First-principles data

Formula & Space group & System & Functional & Remark & Calculated band-gap energy [eV] \\
\hline
orthorhombic TlBa$_{2}$AlS$_{4}$ & Pnma & - & HSE06 hybrid DFT & - & 3.81 \\
CaMnFeAs2 & I-4m2 & - & HSE06 hybrid DFT & - & 0.33 \\
LiCd2GaSe3S & Cm & Cm order with 50% unlike pairs & HSE06 hybrid DFT & - & 1.82 \\
tetragonal BaFe$_{2}$CmO$_{5}$ & P4/mmm & - & HSE06 hybrid DFT & - & 1.49 \\
monoclinic CuReCl$_{6}$ & C2/m & - & HSE06 hybrid DFT & - & 1.21 \\
monoclinic Rb$_{2}$TbHoO$_{4}$ & P2/m & - & HSE06 hybrid DFT & 4f levels left out & 5.04 \\
orthorhombic Cs$_{2}$CdCrS$_{4}$ & Fddd & - & r2SCAN+rVV10 & - & 1.29 \\
cubic ordered Cs$_{0.125}$K$_{0.875}$Si & P23 & - & HSE06 hybrid DFT & - & 1.84 \\